cubic Mn₂Au₃Sb₃ in F4̄3m by r²SCAN+rVV10 => formation energy -0.08 eV/atom
CeHIBr in P-3m1 by r²SCAN+rVV10 => net magnetization 0.25 μB per atom